DFT results

| crystal | symmetry | functional | result |
|---|---|---|---|
| CaLaMnMoO6 | Pc | r2SCAN+U | m<sub>e</sub>* along b 6.4 m_0; electron effective mass along a direction 15° from [001] 9.7 m_0; electron effective mass at 15° from the normal to the bc plane 35 m_0 |
| Ag<sub>2</sub>CuTaS<sub>4</sub> | No. 31 | r2SCAN | c-axis electron effective mass 0.65 m_0; m<sub>e</sub>* along b 1.4 m_0; electron m* (∥ a) 2.9 m_0 |
| Fr<sub>6</sub>SnCl<sub>8</sub> | No. 148 | r2SCAN+rVV10 | in-plane electron effective mass m*<sub>ab</sub> 1.2 m_0; c-axis electron effective mass 2.6 m_0 |
| CrSO4 | Cmcm | r2SCAN+U | electron m* (∥ a) 1.1 m_0; m<sub>e</sub>* along b 1.3 m_0; c-axis electron effective mass 1.4 m_0 |